Formula & Space group & Functional & Vibrational Helmholtz free energy at 50 K [meV atom⁻¹] & Vibrational Helmholtz free energy at 100 K [meV atom⁻¹] & Vibrational Helmholtz free energy at 200 K [meV atom⁻¹] & Vibrational Helmholtz free energy at 298 K [meV atom⁻¹] & Vibrational Helmholtz free energy at 600 K [meV atom⁻¹] & Vibrational Helmholtz free energy at 1000 K [meV atom⁻¹] \\
\hline
lead tin telluride (PbSnTe$_2$) & R-3m & r2SCAN+rVV10 & 11 & 1 & -37 & -86 & -282 & -602 \\